Computed values

r2SCAN+rVV10 predicts that BaAu2SnSb (I-4m2, No. 119) has a stiffness coefficient c11 of 97.0 GPa, a stiffness coefficient c12 of 49.0 GPa, a stiffness coefficient c13 of 62.6 GPa, a stiffness coefficient c33 of 82.9 GPa, a stiffness coefficient c44 of 23.6 GPa and a stiffness coefficient c66 of 29.2 GPa.

r2SCAN+rVV10 gives the ZrSiS/1L-WS2 contact an unrelaxed work of separation W_sep of 0.293 J/m², an equilibrium interlayer distance deq of 3.32 Å, a contact work function of 4.84 eV and an E_vac(with sheet) − E_vac(without sheet) of 0.0597 eV.

DFT (r2SCAN) gives LaAuSbBi (Pmm2, No. 25) (uniaxial strain ε = -1% along [001]) an average volume per atom of 27.3 Å^3/atom.

r2SCAN+rVV10 predicts that non-crystalline germanium-arsenic-selenium (44 at.% Ge, 21 at.% As and 35 at.% Se) (remark: a learned potential made the glass; this method failed its lab check; its conductivities tend to be low) has an Allen–Feldman κ at 600 K of 0.214 W/(m·K).

DFT (r2SCAN) predicts that a Mg–N defect pair (Mg_Zr–N_O) in baddeleyite (ZrO2) has an association energy for Mg_Zr^2- + N_O^4+ -> (Mg_Zr–N_O)^2+ (energy released on pairing) of 2.99 eV, an association energy for Mg_Zr^2- + N_O^2+ -> (Mg_Zr–N_O)^0 (energy released on pairing) of 1.51 eV and an association energy for Mg_Zr^2- + N_O^- -> (Mg_Zr–N_O)^3- (energy released on pairing) of -0.61 eV.

DFT (r2SCAN) predicts that ZrRh2Ir (P4/mmm, No. 123) has a reflectivity for light of wavelength 450 nm of 55 %, a reflectivity for light of wavelength 550 nm of 46 %, a reflectivity for light of wavelength 633 nm of 62 % and a reflectivity for light of wavelength 650 nm of 62 %.

hybrid DFT (HSE06) gives Ga2Al2NP3 (P3m1, No. 156) (remark: doubtful: it includes the strain energy of another functional's geometry) an enthalpy of formation of -0.51 eV per atom.

r2SCAN+rVV10 gives NaCuPuTeSe2 (P21/m, No. 11) a density of states at the Fermi level with spin-orbit coupling of 0.46 per eV per atom.